Computed values

crystal & symmetry & theory & electronic DOS in a window of about ±0.4 eV centered on the Fermi energy [states/eV per atom] \\
\hline
BaGa$_3$Si & #107 & r2SCAN+D3(BJ) & 0.229 \\